Computed values

Formula; Symmetry; Method; Result
cobaltite (CoAsS); -; LDA; "cell volume 163.3 Å³; number of formula units Z 4"
Ni₂CuC₂; P-3m1; r2SCAN; "cell volume 108.2 Å³; number of formula units Z 2"
Y₂Hf₂N₃F₂; R-3m; r2SCAN; "cell volume (hexagonal axes) 355.3 Å³; number of atoms in the cell 27"
ScTe; P4/nmm; r2SCAN+rVV10; "cell volume 100.3 Å³; number of formula units Z 2"
Ni; Fm-3m; PBE; "cell volume 43.58 Å³; number of atoms in the cell 4; volume per atom 10.90 Å³"
Ti₆SeO₅; P-62m; HSE06; cell volume (12 atoms) 128.5 Å³
In₄B₂As₅Sb; P3m1; r2SCAN; "cell volume 294.4 Å³; number of formula units Z 1"
Mg₃Zn₂Cd₃S₈; Pm; LDA; "cell volume (16 atoms) 349.1 Å³; volume per atom 21.82 Å³"
KAuRe₂O₈; I-4; PBEsol; "cell volume 358.7 Å³; number of atoms in the cell 24; volume per atom 14.95 Å³"
V₃MnGa₂C₂; P-6m2; r2SCAN; "cell volume 188.1 Å³; number of atoms in the cell 16"
Mg3Au2Zn; Cmmm; r2SCAN; "cell volume 209.2 Å³; number of formula units Z 2"
YTaGe; P4/nmm; r2SCAN+rVV10; "cell volume 125.3 Å³; number of atoms in the cell 6"
InGa3S6; P31; r2SCAN+rVV10; cell volume (30 atoms) 671.7 Å³
CoSbS; Pbca; PBEsol; "cell volume 389.8 Å³; number of formula units Z 8; volume per atom 16.24 Å³"
VZnBi; I4/mmm; PET-MAD-S 1.6 (machine-learned potential); cell volume (12 atoms) 230.5 Å³
Sr2NiZrO6; Fm-3m; r2SCAN+U; cell volume (40 atoms) 482.8 Å³
Li₂AuAs; Cmcm; r2SCAN; "cell volume 281.6 Å³; number of atoms in the cell 16; volume per atom 17.60 Å³"
L12-ordered CoPt₃; -; r2SCAN; cell volume (Z = 1) 57.97 Å³
TlCuPaTe₃; Cmcm; r2SCAN+rVV10; cell volume (Z = 4) 746.4 Å³
IrPtSn₄; P4/mmm; MACE-MPA-0 (machine-learned potential); "cell volume 135.3 Å³; number of formula units Z 1"
La₄N₂Se₃; C2/c; r2SCAN; "cell volume 920.9 Å³; number of atoms in the cell 36; volume per atom 25.58 Å³"
Au4Zn2AlSn; R-3m; r2SCAN; cell volume (hexagonal axes, 24 atoms) 430.8 Å³
SrTaO3; I4/mcm; HSE12s; "cell volume 257.8 Å³; number of atoms in the cell 20"
Au₂SiSe₃; Imm2; r2SCAN; "cell volume 293.2 Å³; number of formula units Z 2; volume per atom 24.43 Å³"
MgIn₂GeN₄; Pmn2₁; r2SCAN; "cell volume 217.6 Å³; number of formula units Z 2"
In₂Sb₂Se₃Te₃; Imm2; PBEsol; "cell volume 548.3 Å³; number of formula units Z 2"
Rh₇Al; Fm-3m; optB86b-vdW; "cell volume 438.4 Å³; number of formula units Z 4"
C₁₆H₁₈ClNO₂S; P-1; r2SCAN+rVV10; cell volume (Z = 2) 747.2 Å³
TaPd₂; Immm; LDA; cell volume (6 atoms) 89.16 Å³
MnGeF₄; C2/c; PET-OMat-S (machine-learned potential); cell volume (24 atoms) 337.6 Å³
ZnWN₂; P6₃mc; SOGGA; "cell volume 83.35 Å³; number of atoms in the cell 8; volume per atom 10.42 Å³"
IrSeTe; Pmn2₁; PBE; cell volume (Z = 2) 133.8 Å³